r²SCAN gives La₄MgO₆Te in P4/mmm a unit-cell volume (Z = 1) of 214.4 Å³ and a volume per atom of 17.87 Å³.